formula & functional & remark & S$_{vib}$ at room temperature [k_B per atom] & zero point energy E$_{ZP}$ [meV atom⁻¹] \\
\hline
amorphous Al61P25Si14 oxide & r2SCAN+rVV10 & a learned potential made the glass & 1.67 & 99.2 \\
glassy Hf$_{0.47}$Zr$_{0.28}$Ta$_{0.13}$Al$_{0.12}$O$_{2.005}$ & r2SCAN+rVV10 & a learned potential made the glass & 2.30 & 70.9 \\
amorphous Si68Ca26B6 oxynitride with 45% N & r2SCAN+rVV10 & a learned potential made the glass & 1.68 & 99.0 \\
glassy Al$_{0.6}$Si$_{0.23}$Ta$_{0.17}$O$_{1.785}$ & r2SCAN+rVV10 & a learned potential made the glass & 1.79 & 90.5 \\
amorphous Ti53Ta30Al17 oxide & r2SCAN+rVV10 & a learned potential made the glass & 2.09 & 76.5 \\
melt-quenched amorphous Fe$_{0.57}$Nb$_{0.18}$B$_{0.25}$ & DFT (r2SCAN) & a learned potential made the glass & 2.97 & 50.4 \\
amorphous Fe83B12Co5 & DFT (r2SCAN) & a learned potential made the glass & 3.18 & 44.6 \\
melt-quenched amorphous Fe$_{0.55}$W$_{0.13}$B$_{0.32}$ & DFT (r2SCAN) & a learned potential made the glass & 2.78 & 55.7 \\